According to HSE06+D3, InSbS4 (space group P2/m) has a calculated smallest valence-to-conduction band gap at the same k-point of 1.623 eV.
According to r2SCAN0, ordered Ga0.875Al0.125S (space group P3m1, #156) (biaxially strained by +2% in the (0001) plane, cell otherwise fixed) has a calculated smallest valence-to-conduction band gap at the same k-point of 3.291 eV.
At the HISS level, FeGaHfIr (space group F-43m, #216) shows a calculated smallest valence-to-conduction band gap at the same k-point of 1.649 eV.
According to r2SCAN50, HfZrSeO5 (space group Pm) (-1.5% uniaxial strain along [010], other dimensions held) has a calculated smallest valence-to-conduction band gap at the same k-point of 4.326 eV.
At the SCAN level, NaLiSO4 (space group I-4) shows a calculated smallest valence-to-conduction band gap at the same k-point of 6.326 eV.
At the r2SCAN-L level, Br3CsLi2 (space group P-4m2, #115) shows a calculated smallest valence-to-conduction band gap at the same k-point of 5.141 eV.
At the DD-RSH-CAM level, CdK2O2 (space group I4/mmm, #139) shows a calculated smallest valence-to-conduction band gap at the same k-point of 4.772 eV.
According to PBEsol, In2Li2Se3Te (space group C2, #5) (lattice fixed to that of Li2Ga2Se3Te) has a calculated smallest valence-to-conduction band gap at the same k-point of 1.583 eV.
At the PBEsol level, Bi2K2PbSn (space group P3m1, #156) (remark: doubtful: the gap is so narrow that the bands may be crossed or inverted) shows a calculated smallest valence-to-conduction band gap at the same k-point of 0.266 eV.
According to HSE06, Al4As6Ga3InN2 (space group Cm, #8) has a calculated smallest valence-to-conduction band gap at the same k-point of 0.853 eV.
According to HSE06, K2La2SSe3 (space group P3m1) has a calculated smallest valence-to-conduction band gap at the same k-point of 3.481 eV.
According to HSE06, the (110) surface plane of BiGaSe3 (space group P21/m, #11) (13.9 Å slab) has a calculated smallest valence-to-conduction band gap at the same k-point of 1.822 eV.
At the RS-DDH level, C4CuInN4 (space group P-43m, #215) shows a calculated smallest valence-to-conduction band gap at the same k-point of 6.414 eV.
At the mBJ level, YScIn2N4 (space group P2/m) (+2.4% biaxial strain in the (001) plane, other dimensions held) shows a calculated smallest valence-to-conduction band gap at the same k-point of 2.687 eV.
According to r2SCAN-L, AsBa2SbZn (space group Cmc21, #36) has a calculated smallest valence-to-conduction band gap at the same k-point of 0.796 eV.
At the HISS level, B3InN4 (space group P-4m2, #115) shows a calculated smallest valence-to-conduction band gap at the same k-point of 3.531 eV.
At the mBJ level, Cd6S5Se (space group P31m, #157) shows a calculated smallest valence-to-conduction band gap at the same k-point of 2.534 eV.
At the LDA+SOC level, ZrS2 (space group R-3m) shows a calculated smallest valence-to-conduction band gap at the same k-point of 1.425 eV.
According to HISS+SOC, a sheet of LuOBr (two layers, parallel, Br over O) has a calculated smallest valence-to-conduction band gap at the same k-point of 5.547 eV.
At the evGW@r2SCAN level, Al2As2GaSb (space group I-4m2, #119) ([100] axis strained uniaxially by +0.75%) shows a calculated smallest valence-to-conduction band gap at the same k-point of 2.052 eV.
According to r2SCANh, Ag2CdS2Se2Si (space group C2, #5) (+1.6% (001) biaxial strain) has a calculated smallest valence-to-conduction band gap at the same k-point of 1.801 eV and a median photon energy of the optical transitions of 6.196 eV.
According to HSE12, the (110) surface plane of CdO2Sn (space group P21/m, #11) (8.3 Å slab) has a calculated smallest valence-to-conduction band gap at the same k-point of 2.414 eV.
According to PBE0, CdTeMoO6 (space group P-421m) has a calculated smallest valence-to-conduction band gap at the same k-point of 5.176 eV. In experiments on it, the band gap is 3.59 eV (tetragonal).
According to rSCAN, F8TlV (space group Amm2, #38) has a calculated smallest valence-to-conduction band gap at the same k-point of 2.735 eV.
At the vdW-DF-cx level, Mg2Si3GeO10 (space group P-1) shows a calculated smallest valence-to-conduction band gap at the same k-point of 4.742 eV.
At the r2SCAN level, BePb4SSe4 (space group R3m) shows a calculated smallest valence-to-conduction band gap at the same k-point of 1.438 eV.
According to PBEsol+D3(BJ), C4F12P2 (space group P-1, #2) (under an applied pressure of 1 GPa) has a calculated smallest valence-to-conduction band gap at the same k-point of 3.940 eV.
According to GW (G₀W₀@HSE06), thallium bismuth telluride (space group R3m, #160) has a calculated smallest valence-to-conduction band gap at the same k-point of 1.066 eV.
According to HSE12, ordered Ge0.25Si0.75 (space group P2/m, #10) has a calculated smallest valence-to-conduction band gap at the same k-point of 1.400 eV.
According to QSGW, K2LiAlH6 (space group Fm-3m) (at 4.5 GPa) has a calculated smallest valence-to-conduction band gap at the same k-point of 6.659 eV.
At the HSE06 level, CdS6Zn5 (space group Pmm2, #25) shows a calculated smallest valence-to-conduction band gap at the same k-point of 3.025 eV.
According to LC-ωPBE+SOC, Na2RbSe4Ta (space group I-42m, #121) (under an applied pressure of 8 GPa) has a calculated smallest valence-to-conduction band gap at the same k-point of 7.195 eV.